Ba3As2O8 [R-3m] / HSE / lattice thermal conductivity along a at 300 K by the Boltzmann equation in HSE06 0.92 W/(m K) / lattice thermal conductivity along b at 300 K by the Boltzmann equation in HSE06 0.92 W/(m K) / lattice thermal conductivity along c at 300 K by the Boltzmann equation in HSE06 1.16 W/(m K) / free path beyond which half of the heat is carried at 300 K by the Boltzmann equation in HSE06 2.3 nm / mean lattice thermal conductivity with one isotope of each element at 300 K by the Boltzmann equation in HSE06 1.00 W/(m K) / share of the heat-carrying phonons' scattering that is by four-phonon collisions at 300 K by the Boltzmann equation in HSE06 32.1 %